formula; space group; method; remark; result; experiment
AgCu2PS4; I-4; r2SCAN; -; "ρ 4.41 g cm⁻³; energy relative to the most stable decomposition products 41 meV atom⁻¹; cohesive energy E_c 3.53 eV/atom"; -
ramsdellite MnO2; Pnma; r2SCAN; -; "ρ 4.88 g cm⁻³; energy relative to the most stable decomposition products 10 meV atom⁻¹; cohesive energy E_c 4.97 eV/atom"; "density = 4.874 g/cm³ (ramsdellite, from unit cell); MnO2 (phase not stated): cohesive energy = 4.4881 eV per atom (298 K)"
Ti8N7; Fmmm; r2SCAN; -; "ρ 5.29 g cm⁻³; energy relative to the most stable decomposition products 4 meV atom⁻¹; cohesive energy E_c 6.61 eV/atom; DOS at E_F 0.40 per eV per atom"; -
Ir7Si17; Fm-3m; r2SCAN; -; "ρ 8.17 g cm⁻³; energy relative to the most stable decomposition products 81 meV atom⁻¹; cohesive energy E_c 5.82 eV/atom; DOS at E_F 0.27 per eV per atom"; -
amorphous Ta-doped TiO2 (19 cation % Ta); -; r²SCAN+rVV10; a learned potential made the glass; "mass density 4.907 g cm⁻³; E 119.669 GPa; mean number of nearest neighbours around a cation 5.729; average distance between bonded atoms 1.950 Å; formation energy relative to the pure elements -3.236 eV/atom"; -
L12 ScPt3; Pm-3m; r2SCAN; -; "ρ 16.63 g cm⁻³; energy relative to the most stable decomposition products -134 meV atom⁻¹; cohesive energy E_c 6.39 eV/atom; DOS at E_F 0.73 per eV per atom"; -
amorphous Ge46Te41Se13; -; r²SCAN+rVV10; a learned potential made the glass; mass density 5.30 g cm⁻³; -
WIr2; Pnma; r2SCAN; -; "ρ 21.50 g cm⁻³; energy relative to the most stable decomposition products -22 meV atom⁻¹; cohesive energy E_c 7.77 eV/atom; DOS at E_F 0.25 per eV per atom"; -